| crystal | symmetry | theory | remark | result |
|---|---|---|---|---|
| melt-quenched amorphous 64SiO₂-23ZnO-13ZrO₂ (mol%) | - | r2SCAN+rVV10 | a learned potential made the glass | high-frequency dielectric constant 2.71; static dielectric constant κ 6.62 |
| Ir4Zn3Sn | I4/mmm | SevenNet-0 (machine-learned potential) | - | lowest optical phonon frequency at Γ (imaginary shown as negative) 60.74 1/cm |